Ta2CoAl3 in P63/mmc, #194; r2SCAN; states at Fermi level with spin-orbit coupling 0.45 per eV per atom; cohesive energy with spin-orbit coupling 5.51 eV/atom
ScZrNiIr in F-43m, #216; r2SCAN; states at Fermi level with spin-orbit coupling 0.69 per eV per atom; cohesive energy with spin-orbit coupling 5.88 eV/atom
V6GeSb in Pm-3, #200; r2SCAN; states at Fermi level with spin-orbit coupling 1.00 per eV per atom
CaRhAu in Imma, #74; r2SCAN; states at Fermi level with spin-orbit coupling 0.68 per eV per atom
KCuZrTeSe2 in Cmcm, #63; r2SCAN+rVV10; states at Fermi level with spin-orbit coupling 0.04 per eV per atom
Sc6AuGa3 in P21/m; r2SCAN; states at Fermi level with spin-orbit coupling 0.59 per eV per atom
VAu3 in P4/mmm; r2SCAN; states at Fermi level with spin-orbit coupling 0.39 per eV per atom
Ti2MnPdPt2Al2 in P-4m2, #115; r2SCAN; states at Fermi level with spin-orbit coupling 0.52 per eV per atom